crystal & symmetry & method & L* & colour parameter a* & CIELAB b* (+ yellow, − blue) & C* value in CIELAB color space \\
\hline
As$_3$CaLa$_2$Rh$_4$ & P$\bar{4}$m2, No. 115 & DFT (r2SCAN) & 77 & 1 & 1 & 1 \\
Mo$_5$W$_2$ & C2/m, No. 12 & DFT (r2SCAN) & 81 & 1 & -1 & 2 \\